When CaYAuSn (F-43m) is calculated with r2SCAN meta-GGA, the average atomic basin volume of calcium from Bader analysis is 13.9 Å^3, the average atomic basin volume of yttrium from Bader analysis is 17.3 Å^3, the average atomic basin volume of gold from Bader analysis is 33.1 Å^3 and the average atomic basin volume of tin from Bader analysis is 37.2 Å^3.

When NaZnPO4 (I-4) is calculated with r2SCAN meta-GGA, the average atomic basin volume of sodium from Bader analysis is 9.0 Å^3, the average atomic basin volume of zinc from Bader analysis is 11.2 Å^3, the average atomic basin volume of phosphorus from Bader analysis is 2.8 Å^3 and the average atomic basin volume of oxygen from Bader analysis is 17.6 Å^3.

We ran r2SCAN meta-GGA on MgSc8S4 (I4/m) and found that its average atomic basin volume of magnesium from Bader analysis is 35.0 Å^3, its average atomic basin volume of scandium from Bader analysis is 17.0 Å^3 and its average atomic basin volume of sulfur from Bader analysis is 25.6 Å^3.

When intermetallic Co₂AuAl₃ (P4/mmm, No. 123) is calculated with r2SCAN meta-GGA, the average atomic basin volume of cobalt from Bader analysis is 18.6 Å^3, the average atomic basin volume of gold from Bader analysis is 22.9 Å^3 and the average atomic basin volume of aluminum from Bader analysis is 6.0 Å^3.

When BiCoPtO6 (P-31c) is calculated with r2SCAN+U, the average atomic basin volume of bismuth from Bader analysis is 14.6 Å^3, the average atomic basin volume of cobalt from Bader analysis is 7.0 Å^3, the average atomic basin volume of platinum from Bader analysis is 11.8 Å^3 and the average atomic basin volume of oxygen from Bader analysis is 11.4 Å^3.

We ran r2SCAN meta-GGA on Ba3 O16 Pb1 S4 (Pm, No. 6) and found that its average atomic basin volume of barium from Bader analysis is 23.2 Å^3, its average atomic basin volume of lead from Bader analysis is 21.1 Å^3, its average atomic basin volume of sulfur from Bader analysis is 3.4 Å^3 and its average atomic basin volume of oxygen from Bader analysis is 14.8 Å^3.

When Sc₂SnS (scandium tin sulfide) (R3m, No. 160) is calculated with r2SCAN meta-GGA, the average atomic basin volume of scandium from Bader analysis is 12.3 Å^3, the average atomic basin volume of tin from Bader analysis is 34.2 Å^3 and the average atomic basin volume of sulfur from Bader analysis is 24.1 Å^3.

We ran r2SCAN meta-GGA on intermetallic Ta₅VSn₂ (P4̄m2, No. 115) and found that its average atomic basin volume of tantalum from Bader analysis is 17.8 Å^3, its average atomic basin volume of vanadium from Bader analysis is 12.9 Å^3 and its average atomic basin volume of tin from Bader analysis is 21.6 Å^3.

When C₁₃H₁₉ClINO (P1̄, No. 2) is calculated with r2SCAN+rVV10, the average atomic basin volume of carbon from Bader analysis is 9.7 Å^3, the average atomic basin volume of hydrogen from Bader analysis is 6.2 Å^3, the average atomic basin volume of oxygen from Bader analysis is 19.7 Å^3, the average atomic basin volume of nitrogen from Bader analysis is 9.6 Å^3, the average atomic basin volume of iodine from Bader analysis is 53.8 Å^3 and the average atomic basin volume of chlorine from Bader analysis is 31.7 Å^3.

We ran r2SCAN+rVV10 on CH₅PO₃N₂ (P1̄, No. 2) and found that its average atomic basin volume of carbon from Bader analysis is 7.0 Å^3, its average atomic basin volume of hydrogen from Bader analysis is 2.2 Å^3, its average atomic basin volume of phosphorus from Bader analysis is 3.4 Å^3, its average atomic basin volume of oxygen from Bader analysis is 17.0 Å^3 and its average atomic basin volume of nitrogen from Bader analysis is 15.5 Å^3.

When C₁₂H₁₉N₃O₅ (C2, No. 5) is calculated with r2SCAN+rVV10, the average atomic basin volume of carbon from Bader analysis is 7.4 Å^3, the average atomic basin volume of hydrogen from Bader analysis is 5.4 Å^3, the average atomic basin volume of oxygen from Bader analysis is 15.6 Å^3 and the average atomic basin volume of nitrogen from Bader analysis is 15.1 Å^3.

When B1 H3 Se1 (Pmc2₁, No. 26) is calculated with r2SCAN+rVV10, the average atomic basin volume of boron from Bader analysis is 4.3 Å^3, the average atomic basin volume of hydrogen from Bader analysis is 9.3 Å^3 and the average atomic basin volume of selenium from Bader analysis is 27.6 Å^3.